calcite-type VBO3 [R-3c], start: HSE06; spin-polarised G₀W₀@HSE06 (with r²SCAN+U's spin-orbit coupling added); fundamental gap from one-shot GW on top of HSE06 including spin–orbit effects: 3.59 eV; splitting between majority- and minority-spin CBMs (HSE06-based G0W0, SOC included): 1.24 eV; separation between the CBM and the lowest empty d state in spin-orbit-corrected one-shot GW starting from HSE06: 0.00 eV
MgZrAl2 [P4/mmm]; r2SCAN; volume-specific absorption cross-section σ_abs/V of a small sphere in H₂O (400–700 nm): 14 μm²/μm³; volume-specific absorption cross-section σ_abs/V of a small sphere in H₂O (700–1350 nm): 6.2 μm²/μm³